Computed values

| crystal | symmetry | theory | cell volume (Z = 2) [Å³] |
|---|---|---|---|
| tetragonal TiSi4C5 | I-4, tetragonal | DFT-PBEsol | 216.8 |